First-principles data

Task: estimate the r2SCAN+rVV10 with HSE06 band edges result for the Sb_Se defect in 2H-tungsten(IV) selenide.
Answer: (0/-) CTL above the VBM 0.09 eV and (0/-) CTL below the CBM 1.41 eV

Task: estimate the r2SCAN with HSE06 band edges result for the H_i defect in KLi4NbO5 [P-1, #2] (remark: further charges may be stable).
Answer: (+/-) CTL above the VBM 3.86 eV and (+/-) CTL below the CBM 1.73 eV

Q: What does r2SCAN with HSE06 band edges give for the O_i defect in AgAuBa4O6 [Cmcm, #63] (remark: further charges may be stable)?
A: The (0/-) CTL above the VBM is 0.98 eV, the (0/-) CTL below the CBM is 2.08 eV, the (-/2-) CTL above the VBM is 2.22 eV and the (-/2-) CTL below the CBM is 0.84 eV.

Task: estimate the HSE06 result for the N_Te defect in Ca2SrTe3 [Immm, #71] (crystallographic position 4j, x/a = 0.5, y/b = 0, z/c = 0.17).
Answer: (0/-) CTL above the VBM 0.54 eV and (0/-) CTL below the CBM 1.79 eV

Q: What does HSE06 give for P on Si's site in CaAl2SiO6 [Cc]?
A: The (+/-) CTL above the VBM is 4.71 eV and the (+/-) CTL below the CBM is 1.94 eV.

Q: What does HSE06 give for the Sr_La–N_O complex in hexagonal lanthanum sesquioxide?
A: The (-/2-) CTL above the VBM is 2.52 eV and the (-/2-) CTL below the CBM is 2.78 eV.

Task: estimate the PBE0 result for the V_N–O_N complex in beta-trisilicon tetranitride (remark: O_N–v_N(-2) has rearranged away from the named sites; the host may rearrange around O_N–v_N(-3)).
Answer: (2-/3-) CTL above the VBM 5.51 eV

Task: estimate the r2SCAN with HSE06 band edges result for the Sn_Sb defect in half-Heusler niobium iron antimonide.
Answer: (0/-) CTL above the VBM 0.01 eV and (0/-) CTL below the CBM 1.25 eV